Calculated properties

Formula, Theory, "Phonon mean free path at 50% cumulative lattice thermal conductivity at 300 K (BTE, HSE06) [nm]", "τ_4ph⁻¹/τ_tot⁻¹ for heat-carrying phonons at T = 300 K (HSE06, Boltzmann equation) [%]", Increase in lattice thermal conductivity on isotopic purification at 300 K (HSE06) [%]
O'3-sodium nickel oxide, HSE06, 18.1, 9.6, 1.6